Computed values

LDA gives AuGa (Pnma) a unit cell volume of 135.0 Å³ and a number of formula units Z of 4.

HSE12s predicts that As1 N2 Nb1 Ta2 (Amm2, No. 38) has a volume of the conventional unit cell of 152.0 Å³ and a number of atoms in the cell of 12.

rev-vdW-DF2 predicts that As1 B1 Ga1 N1 (P$\bar{6}$m2, No. 187) has a cell volume V (4 atoms) of 65.00 Å³.

r2SCAN+rVV10 predicts that Se4 Sr1 Y2 (Cmcm, No. 63) has a volume of the unit cell of 774.2 Å³ and a number of formula units Z of 4.

r2SCAN predicts that C15 HfCo$_2$ has a unit-cell volume (Z = 8) of 327.1 Å³.

r2SCAN gives Ga2VPO8 (P-4) a unit cell volume (Z = 1) of 198.8 Å³ and a volume per atom of 16.57 Å³.

LDA gives Al1 Ga1 S3 (R32, No. 155) a unit cell volume (hexagonal axes) of 515.4 Å³ and a number of formula units Z of 6.

r2SCAN predicts that Cd1 Hf3 N1 (Cmcm, No. 63) has a cell volume (Z = 4) of 350.2 Å³.

LDA predicts that Al1 Cu2 In1 O4 (C2/m, No. 12) has a volume of the conventional unit cell of 183.6 Å³, a number of formula units Z of 2 and a volume per atom of 11.47 Å³.

rev-vdW-DF2 predicts that K2PtS2 (Immm) has a volume of the unit cell of 240.4 Å³ and a number of formula units Z of 2.

HSE06 predicts that Hf1 Si1 Zr1 (Ima2, No. 46) has a cell volume (Z = 4) of 227.9 Å³ and a volume per atom of 18.99 Å³.

r2SCAN+U gives F6 Ni1 Tc1 (R$\bar{3}$, No. 148) a unit cell volume (hexagonal axes) of 297.4 Å³, a number of formula units Z of 3 and a volume per atom of 12.39 Å³.

CHGNet 0.3.0 (machine-learned potential) gives Hf2 O8 Ti1 Zr1 (P$\bar{4}$2m, No. 111) a unit-cell volume of 132.2 Å³ and a number of atoms in the cell of 12.

r2SCAN+U predicts that Li5Ni3Mn2O10 (P-1) has a unit cell volume of 169.6 Å³, a number of atoms in the cell of 20 and a volume per atom of 8.480 Å³.

HSE06 predicts that HfNbNi2Si4 (P4mm) (remark: doubtful) has a cell volume of 113.6 Å³ and a number of formula units Z of 1.

r2SCAN+rVV10 gives Pt1 Sr1 Te1 (P2$_1$3, No. 198) a unit cell volume of 331.1 Å³ and a number of atoms in the cell of 12.

SOGGA gives O6 Ru1 Ta1 Ti1 (P4$_2$nm, No. 102) a conventional cell volume of 194.3 Å³, a number of formula units Z of 2 and a volume per atom of 10.79 Å³.

r2SCAN+rVV10 gives SrSnAs2 (I4/mcm) a cell volume of 413.6 Å³ and a number of atoms in the cell of 16.

PBEsol gives Al1 Cr5 Ga1 Mo1 (Pmm2, No. 25) a conventional cell volume of 98.23 Å³ and a number of formula units Z of 1.

r2SCAN+D3(BJ) gives C3H7PO2 (P-1) a unit-cell volume of 263.4 Å³ and a number of formula units Z of 2.

PBEsol gives Y3Mg2Ga (C2/m) a cell volume V (12 atoms) of 295.8 Å³.

r2SCAN gives Nb7 Ru1 (I4/mmm, No. 139) a volume of the conventional unit cell of 277.1 Å³ and a number of atoms in the cell of 16.

r2SCAN predicts that Mo17 N36 Ni1 (R3m, No. 160) has a volume of the conventional unit cell (hexagonal axes) of 1528 Å³ and a number of formula units Z of 3.

PBE predicts that ErAuGe (P63mc) has a unit cell volume of 124.6 Å³ and a number of atoms in the cell of 6.